First-principles data

formula  space group  functional  result
Mg5La  P4/mmm  DFT-r2SCAN  cell volume 151.1 Å³; number of formula units Z 1
ordered In0.5Al0.5N  P3m1  PET-MAD-S 1.6 (machine-learned potential)  volume of the conventional unit cell 51.50 Å³; number of atoms in the cell 4
GeSn  Fm-3m  DFT-PBEsol  cell volume V 185.5 Å³; number of formula units Z 4; volume per atom 23.19 Å³
Ti3VMo  C2/m  DFT-r2SCAN  conventional cell volume 322.2 Å³; number of atoms in the cell 20
FeSi-type RuSi  P213  DFT (LDA)  cell volume V 102.1 Å³; number of atoms in the cell 8; volume per atom 12.77 Å³
Ca3(BO3)2 (calcium orthoborate)  R-3c  DFT-r2SCAN  volume of the unit cell (hexagonal axes) 758.3 Å³; number of atoms in the cell 66
Na4FeO3  Cc  DFT-r2SCAN  unit cell volume (Z = 4) 466.9 Å³
Bi2Se3  P-3c1  vdW-DF3-opt2  unit cell volume (70 atoms) 2117 Å³; volume per atom 30.24 Å³
NiAl (nickel monoaluminide)  R-3m  PET-OMat-S (machine-learned potential)  cell volume (hexagonal axes, Z = 3) 75.32 Å³
MgCd2As2  P42/nmc  r2SCAN+rVV10  unit-cell volume 988.8 Å³; number of formula units Z 8
Ti2Ga  P63/mmc  DFT-r2SCAN  volume of the unit cell (6 atoms) 95.77 Å³
zinc-blende CdSe  F-43m  PET-OMat-S (machine-learned potential)  unit-cell volume 239.2 Å³; number of atoms in the cell 8
Li2In2SiSe6  Cc  optB86b-vdW  volume of the conventional unit cell 1113 Å³; number of atoms in the cell 44
Y4RhAl3  Pmm2  DFT-r2SCAN  volume of the conventional unit cell (Z = 1) 192.1 Å³
double perovskite barium indium tantalate  -  r2SCAN+rVV10  volume of the unit cell (40 atoms) 567.3 Å³
Tm2ReC2  Pnma  DFT-r2SCAN  volume of the unit cell (Z = 4) 315.2 Å³
spinel tin nitride  Fd-3m  DFT-PBEsol  volume of the conventional unit cell 734.8 Å³; number of formula units Z 8
TlW2O6F  C2  r2SCAN+rVV10  cell volume V 896.4 Å³; number of atoms in the cell 60
NbPd2Al  P4/mmm  DFT-r2SCAN  conventional cell volume (Z = 1) 60.36 Å³
Ag2ZnSiS2Se2  C2  PBEsol+U  unit-cell volume (16 atoms) 343.7 Å³; volume per atom 21.48 Å³
Ti2W7  P-3m1  PET-OMat-S (machine-learned potential)  unit-cell volume (Z = 1) 144.5 Å³; volume per atom 16.06 Å³
Ho8Os6Ir18B5  Pm-3m  DFT-r2SCAN  unit-cell volume (Z = 1) 556.9 Å³
Cs3AcBr6  P21/c  DFT-PBE  conventional cell volume (20 atoms) 993.0 Å³
ordered Cs1.5Rb0.5Se  P-4m2  DFT-HSE06  unit cell volume 292.8 Å³; number of atoms in the cell 6
CuGe2P3  Cc  DFT-r2SCAN  unit cell volume 458.6 Å³; number of atoms in the cell 24; volume per atom 19.11 Å³
SrY4Ag5  P4/mmm  DFT-PBEsol  volume of the unit cell (Z = 1) 239.2 Å³
NaLaTa2O7  I-4m2  DFT-r2SCAN  unit cell volume 323.0 Å³; number of formula units Z 2; volume per atom 14.68 Å³
YVN2  P63/mmc  AM05  unit-cell volume (8 atoms) 86.51 Å³
Pd2CuAl  Fm-3m  DFT-r2SCAN  volume of the conventional unit cell (Z = 4) 217.3 Å³; volume per atom 13.58 Å³
hexagonal WSi2  P6222  DFT-r2SCAN  unit cell volume (9 atoms) 120.1 Å³
Ti3Ir2Zn3  P-62m  DFT-r2SCAN  unit cell volume 125.1 Å³; number of atoms in the cell 8
ReB2 (rhenium diboride)  R-3m  DFT-r2SCAN  unit cell volume (hexagonal axes, Z = 6) 159.8 Å³; volume per atom 8.876 Å³